- calcium gold arsenide (CaAuAs) (P-62m): GGA-PBEsol mean atomic volume 20 Å3/atom
- Hf-Nb-Cu compound HfNbCu (P4/nmm): HSE mean atomic volume 17 Å3/atom
- Ta-Ir compound Ta3Ir5 (Amm2), P = 3 GPa: OFR2 mean atomic volume 15 Å3/atom
- AlGaSb2O8 (P2), +1% biaxial strain in the (001) plane: PET-OMat-S (machine-learned potential) mean atomic volume 11 Å3/atom